First-principles data

CrRh<sub>5</sub>Ir<sub>2</sub> (space group I4/mmm) by r²SCAN => B<sub>0</sub> 274 GPa
Sr<sub>4</sub>AsSe<sub>2</sub>I (space group P2/m) by PET-OMat-S+D3(BJ) (machine-learned potential) => B<sub>0</sub> 38 GPa
SrLaZn<sub>4</sub> (space group Imm2) by r²SCAN => B<sub>0</sub> 42 GPa
Zr<sub>5</sub>In<sub>3</sub>B (space group P6<sub>3</sub>/mcm) by r²SCAN => B<sub>0</sub> 102 GPa
Mg<sub>3</sub>Pd<sub>2</sub>PtGa<sub>3</sub> (space group P-62m) by r²SCAN => B<sub>0</sub> 103 GPa
ZrPo2Te3 (space group Cmcm) by r2SCAN+D4 => B<sub>0</sub> 21 GPa
CsRb<sub>3</sub>P<sub>2</sub>F<sub>10</sub> (space group Pmm2) by HSE06 => B<sub>0</sub> 17 GPa
Ti<sub>3</sub>Fe<sub>2</sub>Zn (space group P4/mmm) by SevenNet-l3i5 (machine-learned potential) => B<sub>0</sub> 145 GPa
maricite-type AgMgVO<sub>4</sub> by r²SCAN => B<sub>0</sub> 107 GPa
ordered Mg<sub>0.8</sub>Cd<sub>0.2</sub>O (space group I4/m) by PET-MAD-S 1.6 (machine-learned potential) => B<sub>0</sub> 153 GPa
Co<sub>3</sub>Rh (space group Pm-3m) by PET-OMat-S (machine-learned potential) => B<sub>0</sub> 119 GPa
Ta5W3 (space group P4/mmm) by r²SCAN => B<sub>0</sub> 239 GPa